DFT results

When HfSi₂O₆ (C2/c) is calculated with a learned potential, at 300 K with vibrations, on a structure that the potential relaxed and DFT didn't, the MLIP atomic volume at room temperature with phonon contributions is 12.58 Å³/atom.